DFT results

ReS2O9Cl [#2]; r²SCAN+rVV10 shifted to the HSE06 gap; onset of direct absorption at 1 per μm: 4.03 eV; calculated onset above band gap: 0.01 eV; onset of direct absorption at 10 per μm: 4.30 eV; direct absorption at 589 nm: 0.00 per μm; efficiency of an ideal solar cell 0.5 μm thick by direct absorption: 0.0 %
HfCoCa2O6 [#14]; r²SCAN+U shifted to the HSE06 gap; onset of direct absorption at 1 per μm: 2.88 eV; calculated onset above band gap: 0.07 eV; onset of direct absorption at 10 per μm: 3.03 eV; direct absorption at 589 nm: 0.00 per μm; efficiency of an ideal solar cell 0.5 μm thick by direct absorption: 6.2 %
PbO [#39]; r²SCAN+rVV10 shifted to the HSE06 gap; onset of direct absorption at 1 per μm: 2.81 eV; calculated onset above band gap: 0.24 eV; onset of direct absorption at 10 per μm: 3.14 eV; direct absorption at 589 nm: 0.00 per μm; efficiency of an ideal solar cell 0.5 μm thick by direct absorption: 6.2 %
ZnGe2F6 [#15]; r²SCAN shifted to the HSE06 gap; onset of direct absorption at 1 per μm: 5.58 eV; calculated onset above band gap: 0.15 eV; onset of direct absorption at 10 per μm: 5.70 eV; direct absorption at 589 nm: 0.00 per μm; efficiency of an ideal solar cell 0.5 μm thick by direct absorption: 0.0 %
RhCaIO6 [#163]; r²SCAN shifted to the HSE06 gap; onset of direct absorption at 1 per μm: 3.69 eV; calculated onset above band gap: 0.24 eV; onset of direct absorption at 10 per μm: 3.73 eV; direct absorption at 589 nm: 0.00 per μm; efficiency of an ideal solar cell 0.5 μm thick by direct absorption: 0.6 %
brown phase CuNd2BaO5; r²SCAN shifted to the HSE06 gap (remark: 4f levels left out); onset of direct absorption at 1 per μm: 3.89 eV; calculated onset above band gap: 0.30 eV; onset of direct absorption at 10 per μm: 4.36 eV; direct absorption at 589 nm: 0.00 per μm; efficiency of an ideal solar cell 0.5 μm thick by direct absorption: 0.1 %
CsAlCl4 [Pnma]; r²SCAN+rVV10 shifted to the HSE06 gap; onset of direct absorption at 1 per μm: 7.30 eV; calculated onset above band gap: 0.32 eV; onset of direct absorption at 10 per μm: 7.95 eV; direct absorption at 589 nm: 0.00 per μm; efficiency of an ideal solar cell 0.5 μm thick by direct absorption: 0.0 %
C14H9ClF2O2S [#2]; r²SCAN+rVV10 shifted to the HSE06 gap; onset of direct absorption at 1 per μm: 4.55 eV; calculated onset above band gap: 0.21 eV; onset of direct absorption at 10 per μm: 4.70 eV; direct absorption at 589 nm: 0.00 per μm; efficiency of an ideal solar cell 0.5 μm thick by direct absorption: 0.0 %
Ca6N3I2Br [#164]; r²SCAN shifted to the HSE06 gap; onset of direct absorption at 1 per μm: 3.49 eV; calculated onset above band gap: 0.11 eV; onset of direct absorption at 10 per μm: 3.89 eV; direct absorption at 589 nm: 0.00 per μm; efficiency of an ideal solar cell 0.5 μm thick by direct absorption: 1.2 %
BaCaNb4O12 [P4/mmm]; r²SCAN shifted to the HSE06 gap; onset of direct absorption at 1 per μm: 3.32 eV; calculated onset above band gap: 0.53 eV; onset of direct absorption at 10 per μm: 3.74 eV; direct absorption at 589 nm: 0.00 per μm; efficiency of an ideal solar cell 0.5 μm thick by direct absorption: 3.3 %
InYTl2Br6 [#146]; r²SCAN+rVV10 shifted to the HSE06 gap; onset of direct absorption at 1 per μm: 3.55 eV; calculated onset above band gap: 0.18 eV; onset of direct absorption at 10 per μm: 3.77 eV; direct absorption at 589 nm: 0.00 per μm; efficiency of an ideal solar cell 0.5 μm thick by direct absorption: 1.2 %
C10H10O4 [#2]; r²SCAN+rVV10 shifted to the HSE06 gap; onset of direct absorption at 1 per μm: 4.51 eV; calculated onset above band gap: 0.01 eV; onset of direct absorption at 10 per μm: 4.60 eV; direct absorption at 589 nm: 0.00 per μm; efficiency of an ideal solar cell 0.5 μm thick by direct absorption: 0.0 %
KLiPbF6 [P-31c]; r²SCAN shifted to the HSE06 gap; onset of direct absorption at 1 per μm: 5.81 eV; calculated onset above band gap: 0.09 eV; onset of direct absorption at 10 per μm: 6.13 eV; direct absorption at 589 nm: 0.00 per μm; efficiency of an ideal solar cell 0.5 μm thick by direct absorption: 0.0 %
CuGeO3 [#2]; r²SCAN shifted to the HSE06 gap; onset of direct absorption at 1 per μm: 3.97 eV; calculated onset above band gap: 0.11 eV; onset of direct absorption at 10 per μm: 4.35 eV; direct absorption at 589 nm: 0.00 per μm; efficiency of an ideal solar cell 0.5 μm thick by direct absorption: 0.0 %
MgSbAsO6 [#163]; r²SCAN shifted to the HSE06 gap; onset of direct absorption at 1 per μm: 4.83 eV; calculated onset above band gap: 0.18 eV; onset of direct absorption at 10 per μm: 6.03 eV; direct absorption at 589 nm: 0.00 per μm; efficiency of an ideal solar cell 0.5 μm thick by direct absorption: 0.0 %
CoC2N4H2 [#58]; r²SCAN shifted to the HSE06 gap; onset of direct absorption at 1 per μm: 3.76 eV; calculated onset above band gap: 0.43 eV; onset of direct absorption at 10 per μm: 4.34 eV; direct absorption at 589 nm: 0.00 per μm; efficiency of an ideal solar cell 0.5 μm thick by direct absorption: 0.6 %
C12HNF10 [#5]; r²SCAN+rVV10 shifted to the HSE06 gap; onset of direct absorption at 1 per μm: 4.51 eV; calculated onset above band gap: 0.65 eV; onset of direct absorption at 10 per μm: 4.56 eV; direct absorption at 589 nm: 0.00 per μm; efficiency of an ideal solar cell 0.5 μm thick by direct absorption: 0.0 %
Ac2P3N7 [#15]; r²SCAN shifted to the HSE06 gap; onset of direct absorption at 1 per μm: 4.60 eV; calculated onset above band gap: 0.37 eV; onset of direct absorption at 10 per μm: 5.10 eV; direct absorption at 589 nm: 0.00 per μm; efficiency of an ideal solar cell 0.5 μm thick by direct absorption: 0.0 %
Hf15SiO32 [P1]; r²SCAN shifted to the HSE06 gap; onset of direct absorption at 1 per μm: 6.39 eV; calculated onset above band gap: 0.33 eV; onset of direct absorption at 10 per μm: 6.78 eV; direct absorption at 589 nm: 0.00 per μm; efficiency of an ideal solar cell 0.5 μm thick by direct absorption: 0.0 %
Sc2SiO5 [#141]; r²SCAN shifted to the HSE06 gap; onset of direct absorption at 1 per μm: 4.86 eV; calculated onset above band gap: 0.34 eV; onset of direct absorption at 10 per μm: 6.80 eV; direct absorption at 589 nm: 0.00 per μm; efficiency of an ideal solar cell 0.5 μm thick by direct absorption: 0.0 %
CsLiFe2Br8 [C2/m]; r²SCAN+U+rVV10 shifted to the HSE06 gap; onset of direct absorption at 1 per μm: 2.95 eV; calculated onset above band gap: 0.09 eV; onset of direct absorption at 10 per μm: 3.20 eV; direct absorption at 589 nm: 0.00 per μm; efficiency of an ideal solar cell 0.5 μm thick by direct absorption: 5.0 %
KFe(SO4)2·H2O [#11]; r²SCAN+U shifted to the HSE06 gap; onset of direct absorption at 1 per μm: 3.70 eV; calculated onset above band gap: 0.04 eV; onset of direct absorption at 10 per μm: 3.99 eV; direct absorption at 589 nm: 0.00 per μm; efficiency of an ideal solar cell 0.5 μm thick by direct absorption: 0.6 %
C16H18FN [#5]; r²SCAN+rVV10 shifted to the HSE06 gap; onset of direct absorption at 1 per μm: 3.50 eV; calculated onset above band gap: 0.03 eV; onset of direct absorption at 10 per μm: 3.50 eV; direct absorption at 589 nm: 0.00 per μm; efficiency of an ideal solar cell 0.5 μm thick by direct absorption: 1.3 %
Pb2HgO2F2 [C2/m]; r²SCAN shifted to the HSE06 gap; onset of direct absorption at 1 per μm: 3.84 eV; calculated onset above band gap: 0.24 eV; onset of direct absorption at 10 per μm: 4.29 eV; direct absorption at 589 nm: 0.00 per μm; efficiency of an ideal solar cell 0.5 μm thick by direct absorption: 0.2 %